DFT results

AgCuSc2O4 in P-6m2
functional: r2SCAN
maximum TSM electromechanical coupling k²: 0.0 %
highest e$_{31}$,f under substrate clamping: 0.03 C m⁻²
maximum energy harvesting figure of merit: 0.01 GPa